Formula	Symmetry	Theory	Result
Sn3P4	P-43m	DFT-LDA	unit cell volume (Z = 1) 167.1 Å³
cubic Mg<sub>3</sub>Ti<sub>2</sub>Al<sub>18</sub>	No. 227	r²SCAN	unit cell volume 3148 Å³; number of formula units Z 8
tetragonal Nb<sub>4</sub>Rh	No. 87	r²SCAN	unit cell volume 171.2 Å³; number of formula units Z 2
orthorhombic La<sub>2</sub>Ni<sub>2</sub>Ir	No. 71	r2SCAN+rVV10	unit cell volume (Z = 2) 193.8 Å³
CrB-type calcium monosilicide	-	PET-MAD-S 1.6 (machine-learned potential)	unit cell volume (8 atoms) 190.2 Å³
tetragonal AuPt<sub>3</sub>	No. 139	r2SCAN+D3(BJ)	unit cell volume 124.5 Å³; number of formula units Z 2
Cs2K2Cd3O5	P-1	r²SCAN	unit cell volume 488.2 Å³; number of formula units Z 2
tetragonal CaY<sub>2</sub>GaO	No. 123	HSE	unit cell volume 104.0 Å³; number of atoms in the cell 5